PdSe2 monolayer contacted by NiAl(110)
functional: r²SCAN+rVV10
remark: the sheet didn't stay whole
W_ad (unrelaxed): 2.213 J/m2
out-of-plane spacing between the 2D layer and the electrode: 2.173 Å
work function Φ of the contact: 4.864 eV
vacuum-level shift ΔE_vac upon sheet adsorption: 0.338 eV

In1 Pd4 Sn3 Sr2 (P-4m2)
functional: r²SCAN
mean Sr Bader volume: 19.7 Å3
mean Pd Bader volume: 24.4 Å3
mean In Bader volume: 22.4 Å3
mean Sn Bader volume: 24.4 Å3

BaMgPd2Zn2 (P-3m1), +0.5% biaxial strain in the (11-20) plane
functional: GGA-PBEsol
lowest zone-center optical phonon frequency (negative if imaginary): 60.40 1/cm

Li5 O5 Tc1 (C2/m)
functional: HSE
theoretical minimum vertical gap between the valence and conduction bands: 1.58 eV

F6 Fr2 Pb1 (P-3m1)
functional: r²SCAN
main component V_zz of the EFG tensor at Fr: -0.77 ×10²¹ V/m²
(V_xx − V_yy)/V_zz at the Fr site: 0.00
main component V_zz of the EFG tensor at Pb: 8.01 ×10²¹ V/m²
(V_xx − V_yy)/V_zz at the Pb site: 0.00
main component V_zz of the EFG tensor at F: 13.2 ×10²¹ V/m²
(V_xx − V_yy)/V_zz at the F site: 0.05

ZnSe(001) covered by ScH2
functional: r²SCAN with HSE06 band edges
remark: this method failed its lab check
Schottky barrier Φ_n: 0.53 eV
Schottky barrier Φ_p: 1.76 eV

chalcopyrite magnesium silicon arsenide, -3% isotropic strain within the (110) plane
functional: r²SCAN
lowest zone-center optical phonon frequency (negative if imaginary): 79.31 1/cm
mean phonon thermal conductivity κ_ph at a temperature of 300 K: 16.74 W/(m·K)
κ_L perpendicular to c at 300 K: 17.20 W/(m·K)
c-axis component of the lattice thermal conductivity tensor at 300 K: 15.84 W/(m·K)
mean κ_lat of the monoisotopic crystal at T = 300 K: 16.95 W/(m·K)

Pnma CaSnO3(100) contacted by Fm-3m Co2FeAl(110), coincidence cell 3
functional: r²SCAN+rVV10 with HSE06 band edges
remark: this method failed a lab check: a barrier's change between two metals on one substrate
Schottky barrier Φ_n: 0.316 eV
Schottky barrier Φ_p: 3.89 eV

Al1 Ba2 Pt2 (R-3m)
functional: r²SCAN+rVV10
unscreened Drude plasma energy: 3.43 eV
lowest of the three principal unscreened plasma energies: 1.83 eV
lowest bulk plasmon energy: 7.27 eV
−Re(ε)/Im(ε) at a wavelength of 633 nm: 0.14
solar absorptance α_s (opaque): 47 %
T_vis of a 10 nm film: 42 %

Cu(BF4)2 (copper(II) tetrafluoroborate) (C2/m)
functional: r²SCAN+rVV10
E_form: -2.68 eV per atom

Bi2TiO5 (Cmc21)
functional: HSEsol
theoretical bandgap: 3.87 eV

Mg3Rh13 (Amm2)
functional: r²SCAN
minimum Rh–Rh interatomic distance: 2.62 Å
minimum Mg–Rh interatomic distance: 2.64 Å